When Cd2SiSeS3 (space group P1) (on the lattice of Hg2SiSeS3) is calculated with GGA-PBEsol, the lowest zone-center optical phonon frequency (negative if imaginary) is 60.08 cm-1. We ran r²SCAN on AgGa2S3I (space group Cm) and found that its lowest zone-center optical phonon frequency (negative if imaginary) is 26.90 cm-1. We ran AM05 on Zr2VMo (space group Fm-3m) (remark: not the ground state) and found that its lowest zone-center optical phonon frequency (negative if imaginary) is 121.6 cm-1. When HfLi3CuZn (space group R3m) is calculated with PET-OMat-S (machine-learned potential), the lowest zone-center optical phonon frequency (negative if imaginary) is 98.53 cm-1. We ran PET-OMAD-S (machine-learned potential) on Cu3Sn (space group P63/mmc) (+2% biaxial strain in the (0001) plane) and found that its lowest zone-center optical phonon frequency (negative if imaginary) is 75.30 cm-1. When Ba2MnO3 (space group Immm) is calculated with HSE, the lowest zone-center optical phonon frequency (negative if imaginary) is 91.76 cm-1. We ran SevenNet-l3i5 (machine-learned potential) on Sn4SiGe3 (space group Pmm2) and found that its lowest zone-center optical phonon frequency (negative if imaginary) is 28.86 cm-1. We ran GGA-PBEsol on Nb2Pt (space group I4/mcm) and found that its lowest zone-center optical phonon frequency (negative if imaginary) is 88.65 cm-1.